DFT results

V6C3N (R3)
functional: r2SCAN meta-GGA
energy above hull: 62 meV/atom
cohesive energy: 6.28 eV/atom
states at Fermi level: 0.70 per eV per atom
unenhanced Sommerfeld coefficient: 16.6 mJ/(mol K²)
density: 5.88 g/cm³

NiRhPd (I4mm, #107)
functional: r2SCAN meta-GGA
energy above hull: 38 meV/atom
cohesive energy: 4.70 eV/atom
states at Fermi level: 0.90 per eV per atom
unenhanced Sommerfeld coefficient: 6.39 mJ/(mol K²)
density: 11.16 g/cm³